Crystal & Symmetry & Theory & Result \\
\hline
tetragonal Ni1 O6 Rh1 Sr2 & No. 87 & r2SCAN+U & unit cell volume (Z = 2) 240.2 Å³; volume per atom 12.01 Å³ \\
Ti2Ni3As4 & P63mc & r2SCAN+rVV10 & unit cell volume 273.6 Å³; number of formula units Z 2 \\